According to r²SCAN+rVV10, TaAgSb2Te6 (P-1) has a ρ_calc of 7.21 g/cm^3, a ΔE vs. competing phases of 32 meV atom⁻¹, an atomisation energy per atom of 3.39 eV/atom and a DOS at the Fermi level of 0.38 per eV per atom.
At the r²SCAN level, HfNiY3N5 (C2/m) shows a ρ_calc of 7.48 g/cm^3, a ΔE vs. competing phases of 34 meV atom⁻¹, an atomisation energy per atom of 6.32 eV/atom and a DOS at the Fermi level of 0.09 per eV per atom.
At the r²SCAN level, SiSe (C2/m) shows a ρ_calc of 3.22 g/cm^3, a ΔE vs. competing phases of 91 meV atom⁻¹ and an atomisation energy per atom of 3.90 eV/atom.
According to r²SCAN+U, MoUO5 (Pcca) has a ρ_calc of 7.04 g/cm^3 and a ΔE vs. competing phases of -16 meV atom⁻¹.
According to r²SCAN, Sn2O (Ibam) has a ρ_calc of 6.90 g/cm^3, a ΔE vs. competing phases of 292 meV atom⁻¹, an atomisation energy per atom of 3.76 eV/atom and a DOS at the Fermi level of 0.28 per eV per atom.
At the vdW-DF-cx level, BiSb2Te4 (R-3m) shows a ρ_calc of 7.25 g/cm^3 and a DOS at the Fermi level of 0.479 per eV per atom.
At the r²SCAN level, Zn2MnAlO10H6 (P31m) shows a ρ_calc of 2.79 g/cm^3 and an atomisation energy per atom of 4.09 eV/atom.
At the r²SCAN level, Zn3Fe13 (Amm2) shows a ρ_calc of 7.93 g/cm^3, a ΔE vs. competing phases of 26 meV atom⁻¹, an atomisation energy per atom of 4.05 eV/atom and a DOS at the Fermi level of 0.61 per eV per atom.